First-principles data

According to HSE06, chlorine incorporated on the nitrogen site (Cl_N) in Si2N2O glass (remark: this method missed its lab check in oxides; a learned potential made the glass; only 2 of 6 sites gave a value) has a standard deviation over sites of the vertical level above valence band (charge +1 to +2) of 0.02 eV and a standard deviation over sites of the vertical level above valence band (charge +1 to 0) of 0.15 eV.